Simulation summary

Calculations on the ReB2-type ruthenium diboride (101̄0) surface with r²SCAN (remark: on (10−10), O next to B, H to Ru) yield a barrier to splitting adsorbed H2O in r2SCAN of 0.36 eV, a transition-state energy for splitting H2O in r2SCAN of -0.29 eV and an energy of H2O's fragments side by side in r2SCAN of -1.57 eV.